Simulation summary

DFT (LDA) predicts that rock-salt AgCl in Fm-3m has a unit-cell volume (Z = 4) of 153.3 Å³.
DFT-r2SCAN predicts that Y3WN5 in P-43m, No. 215 has a unit-cell volume of 136.8 Å³ and a number of atoms in the cell of 9.
DFT-PBEsol predicts that cotunnite-type barium hydride has a unit-cell volume (12 atoms) of 210.0 Å³.
GFN1-xTB (tight binding) predicts that In4GaP2As3 in R3m, No. 160 has a unit-cell volume (hexagonal axes) of 788.6 Å³ and a number of formula units Z of 3.
DFT (LDA) gives NbVMn2 in Fm-3m, No. 225 a unit-cell volume (16 atoms) of 197.5 Å³.
SevenNet-0 (machine-learned potential) gives BaSrCa2Zn2N4 in Amm2 a unit-cell volume of 381.9 Å³, a number of formula units Z of 2 and a volume per atom of 19.09 Å³.
DFT-r2SCAN predicts that AlTa2O6 in P42/mnm has a unit-cell volume of 192.6 Å³ and a number of formula units Z of 2.
r2SCAN+rVV10 predicts that AuTl2Bi in Cmcm, No. 63 has a unit-cell volume (Z = 4) of 431.8 Å³.
r2SCAN+rVV10 gives ReMoS2Te2 in P3m1, No. 156 a unit-cell volume (Z = 1) of 126.9 Å³ and a volume per atom of 21.14 Å³.
GFN1-xTB (tight binding) gives NbMoS4 in P-6m2, No. 187 a unit-cell volume of 102.2 Å³ and a number of atoms in the cell of 6.
MACE-MPA-0 (machine-learned potential) gives NaLiAg8Cl10 in P-1, No. 2 a unit-cell volume of 439.0 Å³ and a number of formula units Z of 1.
Stillinger-Weber (force field) predicts that Cd2HgSTe2 in Imm2, No. 44 has a unit-cell volume of 368.3 Å³, a number of formula units Z of 2 and a volume per atom of 30.69 Å³.
r2SCAN+U gives BaCuBe2F8 in C2/m, No. 12 a unit-cell volume of 319.2 Å³ and a number of formula units Z of 2.
DFT-PBEsol predicts that Rb2Cd2Br5Cl in P4/m, No. 83 has a unit-cell volume of 310.3 Å³ and a number of formula units Z of 1.
DFT-r2SCAN predicts that BaScTi2O6 in P4/mmm, No. 123 has a unit-cell volume (Z = 1) of 119.1 Å³ and a volume per atom of 11.91 Å³.
SevenNet-l3i5+D3(BJ) (machine-learned potential) gives La2ScAlS6 in P4/mmm a unit-cell volume (Z = 1) of 212.3 Å³ and a volume per atom of 21.23 Å³.
DFT-HSE06 predicts that BeZnSi2Sb3P in P1 has a unit-cell volume of 188.9 Å³ and a number of atoms in the cell of 8.
DFT (LDA) predicts that indium(III) phosphide (InP) in P63/mmc, No. 194 has a unit-cell volume of 82.21 Å³ and a number of formula units Z of 2.
DFT-PBEsol predicts that TaIr8 in I4/mmm, No. 139 has a unit-cell volume (Z = 2) of 258.9 Å³ and a volume per atom of 14.38 Å³.
r2SCAN+rVV10 gives LuBiO3 in Pnma a unit-cell volume of 284.8 Å³ and a number of formula units Z of 4.
PBE0 predicts that Nd3Te4 in I-43d has a unit-cell volume of 863.0 Å³ and a number of atoms in the cell of 28.
r2SCAN+rVV10 gives manganese diselenide (MnSe2) in Pnnm, No. 58 a unit-cell volume of 131.2 Å³, a number of formula units Z of 2 and a volume per atom of 21.87 Å³.
DFT (LDA) predicts that Ca6SiGeN2 in Fm-3m, No. 225 has a unit-cell volume (40 atoms) of 826.1 Å³.
PET-OMAD-S (machine-learned potential) predicts that TiAl3-type TaPd3 has a unit-cell volume (Z = 2) of 119.3 Å³.
rVV10 gives Ta2WZrSe8 in P3m1, No. 156 a unit-cell volume (Z = 1) of 280.0 Å³.
GFN1-xTB (tight binding) predicts that Ge3CSi16 in P1, No. 1 has a unit-cell volume of 418.1 Å³ and a number of atoms in the cell of 20.
DFT (LDA) predicts that MgHfN2 in I41/amd has a unit-cell volume (Z = 4) of 173.0 Å³.
r2SCAN+rVV10 gives PbSbS2Br in C2/m a unit-cell volume of 563.7 Å³ and a number of formula units Z of 4.
r2SCANh predicts that LaPdBi in F-43m, No. 216 has a unit-cell volume (Z = 4) of 330.4 Å³.
rigid-ion Morse (force field) gives moganite (silicon dioxide) (remark: doubtful) a unit-cell volume of 434.7 Å³ and a number of atoms in the cell of 36.
DFT-PBEsol gives Ga7P2N4Sb in R3m, No. 160 a unit-cell volume (hexagonal axes, Z = 3) of 658.9 Å³.
DFT-PBEsol gives Cu3SbS2Te2 in Cmm2 a unit-cell volume of 344.2 Å³ and a number of formula units Z of 2.